First-principles data

At the r²SCAN level, La$_4$Ag$_3$Au (#123) shows a La 5d projected DOS at the Fermi level (states/eV per La atom) of 1.05, a La 4f projected DOS at the Fermi level (states/eV per La atom) of 0.12, an Ag 4d projected DOS at the Fermi level (states/eV per Ag atom) of 0.066 and an Au 5d projected DOS at the Fermi level (states/eV per Au atom) of 0.081.
According to r²SCAN, Sc$_4$NiAu$_2$Zn (#166) has a Sc 3d projected DOS at the Fermi level (states/eV per Sc atom) of 0.69, a Ni 3d projected DOS at the Fermi level (states/eV per Ni atom) of 0.42, an Au 5d projected DOS at the Fermi level (states/eV per Au atom) of 0.089 and a Zn 3d projected DOS at the Fermi level (states/eV per Zn atom) of 0.012.
At the r²SCAN level, Ti$_6$GaN (#148) shows a Ti 3d projected DOS at the Fermi level (states/eV per Ti atom) of 0.87, a Ga 4s projected DOS at the Fermi level (states/eV per Ga atom) of 0.004, a Ga 4p projected DOS at the Fermi level (states/eV per Ga atom) of 0.11 and a N 2p projected DOS at the Fermi level (states/eV per N atom) of 0.079.
At the r²SCAN level, Ca$_2$AlSn (#11) shows a Ca 3d projected DOS at the Fermi level (states/eV per Ca atom) of 0.32, an Al 3p projected DOS at the Fermi level (states/eV per Al atom) of 0.57, a Sn 5s projected DOS at the Fermi level (states/eV per Sn atom) of 0.006 and a Sn 5p projected DOS at the Fermi level (states/eV per Sn atom) of 0.26.
At the r²SCAN level, NbPd4In (C2/m) shows a Nb 4d projected DOS at the Fermi level (states/eV per Nb atom) of 1.27, a Pd 4d projected DOS at the Fermi level (states/eV per Pd atom) of 0.25, an In 5s projected DOS at the Fermi level (states/eV per In atom) of 0.059 and an In 5p projected DOS at the Fermi level (states/eV per In atom) of 0.28.
At the r²SCAN level, RhGa$_2$Ge (#63) shows a Rh 4d projected DOS at the Fermi level (states/eV per Rh atom) of 0.19, a Ga 4s projected DOS at the Fermi level (states/eV per Ga atom) of 0.030, a Ga 4p projected DOS at the Fermi level (states/eV per Ga atom) of 0.14, a Ge 4s projected DOS at the Fermi level (states/eV per Ge atom) of 0.036 and a Ge 4p projected DOS at the Fermi level (states/eV per Ge atom) of 0.19.
According to r²SCAN, Au$_3$ZnGa (#11) has an Au 5d projected DOS at the Fermi level (states/eV per Au atom) of 0.069, a Zn 3d projected DOS at the Fermi level (states/eV per Zn atom) of 0.005, a Ga 4s projected DOS at the Fermi level (states/eV per Ga atom) of 0.11 and a Ga 4p projected DOS at the Fermi level (states/eV per Ga atom) of 0.36.
At the r²SCAN level, Y$_2$Zn$_2$Ga (#12) shows an Y 4d projected DOS at the Fermi level (states/eV per Y atom) of 1.19, a Zn 3d projected DOS at the Fermi level (states/eV per Zn atom) of 0.016, a Ga 4s projected DOS at the Fermi level (states/eV per Ga atom) of 0.017 and a Ga 4p projected DOS at the Fermi level (states/eV per Ga atom) of 0.33.